Calculated properties

GGA-PBE predicts that CoCuAl2 (P4/mmm) has a unit cell volume (Z = 1) of 50.01 Å³.
r²SCAN predicts that P₂O₅ (No. 43) has a unit cell volume of 708.4 Å³, a number of atoms in the cell of 56 and a volume per atom of 12.65 Å³.